Computed values

| Crystal | Symmetry | Functional | Result |
|---|---|---|---|
| tetragonal Ni4Cd | I4/m | DFT (r2SCAN) | largest atom-resolved magnetic moment 0.64 μB; net magnetization 0.44 T; magnitude of the spin polarization at the Fermi level 65 %; E(lowest non-FM order) − E(FM) 16 meV per magnetic atom |
| cubic Gd3O3N | I4_132 | DFT (r2SCAN) | largest atom-resolved magnetic moment 6.84 μB; net magnetization 0.00 T; E(lowest non-FM order) − E(FM) -5 meV per magnetic atom |